Crystal, Symmetry, Method, Optical birefringence, Refractive index (RI), experiment
MnWO4, P2/c, "HSE06, on the structure from r²SCAN+U, of the electrons alone, at long wavelengths", 0.144, 2.171, "size of the birefringence 0.13 (hübnerite, single crystal, at 589 nm), refractive index 2.22 (huebnerite, at 589 nm)"